First-principles data

formula, symmetry, functional, remark, E_form [eV per atom]
NbPt2Al3, "P4/mmm, no. 123", HSE06, doubtful: it includes the strain energy of another functional's geometry, -0.88
Y3RhIr2Zn3, "P-62m, no. 189", r2SCAN, -, -0.74
CuPdF5, P1, r2SCAN+U+rVV10, -, -1.55
Zn2GeSiN4, Pmn21, r2SCAN, -, -0.61
GdCuO2, "R-3m, no. 166", r2SCAN+U, -, -2.58
VNb2TiN4, "P3m1, no. 156", PBEsol, -, -1.33
Bi2GeS4, "R-3m, no. 166", r2SCAN+rVV10, -, -0.34
La2Ir3Ga, R-3m, LDA, doubtful: it includes the strain energy of another functional's geometry, -0.74
InGaBP3, "P3m1, no. 156", PET-OMat-S+D3(BJ) (machine-learned potential), -, -0.02
ordered Cs1.5K0.5CdCl4, "P-3m1, no. 164", r2SCAN+rVV10, -, -1.92
BaSrBiSbO6, "F-43m, no. 216", r2SCAN, -, -2.18
MgPtCuGa, "F-43m, no. 216", optPBE-vdW, -, -0.48
Tl4Ru4O13, "R-3m, no. 166", r2SCAN, -, -1.06
ordered Sn0.5Si0.5F3, "R-3, no. 148", r2SCAN+rVV10, -, -3.05
C6H4ClNO3, P21/c, r2SCAN+rVV10, -, -0.48
Rb2ReH9, "P-62m, no. 189", r2SCAN, -, -0.32